Compound; Space group; Theory; Mean atomic volume [Å3/atom]
HfSnO3; R-3; r²SCAN; 18.0